## triclinic ordered AgSn0.25Ge0.75PH3I2Br (P1, No. 1)
a calculation of effective masses (r²SCAN on HSE06's structure, without spin-orbit coupling) results
energy separation between the VBM and the opposite-spin valence band edge: 0.00 eV